Computed values

V2NbHfO8 (space group C2/m) by PET-OMat-S (machine-learned potential) -> unit cell volume 277.8 Å³, number of formula units Z 2, volume per atom 11.58 Å³
BiAgRb2 (space group Cmcm) by r²SCAN+SOC -> cell volume V 635.1 Å³, number of atoms in the cell 16
AlGaAs2 (space group P3m1) by PBEsol -> unit cell volume 91.00 Å³, number of formula units Z 1
potassium tetrafluorocuprate(II) (space group P21/c) by r²SCAN+rVV10 -> conventional cell volume (14 atoms) 218.7 Å³
Al2NaLiS4 (space group I-4) by PBE0 -> unit cell volume 342.4 Å³, number of formula units Z 2
WMoBi4O12 (space group C2) by r2SCAN -> volume of the unit cell 504.3 Å³, number of formula units Z 2
Al3Ga3As4Sb2 (space group P3m1) by PET-OMAD-S (machine-learned potential) -> unit cell volume (12 atoms) 298.2 Å³
MgY2Se4 (space group I-4) by LDA -> cell volume V (14 atoms) 425.9 Å³
BeHgCu2O5 (space group P-4m2) by r²SCAN+rVV10 -> unit cell volume (72 atoms) 811.4 Å³, volume per atom 11.27 Å³
CuCoW2 (space group Pmm2) by PBEsol -> cell volume 52.35 Å³, number of formula units Z 1
TiZrS6 (space group Pm) by r²SCAN+rVV10 -> unit-cell volume 158.3 Å³, number of formula units Z 1
In4La3Cl (space group I4/mcm) by PBEsol -> unit cell volume (Z = 4) 865.7 Å³, volume per atom 27.05 Å³